1. iron indium oxide Fe17InO24 (space group Imm2, orthorhombic): r²SCAN+U unit cell volume (Z = 2) 917.3 Å³, volume per atom 10.92 Å³
2. intermetallic MnIr8 (space group I4/mmm, tetragonal): r²SCAN+rVV10 unit cell volume (Z = 2) 251.1 Å³